Calculated properties

When In3Mo4N8 in P63/mmc is calculated with r2SCAN meta-GGA, the E_f is -0.30 eV atom⁻¹.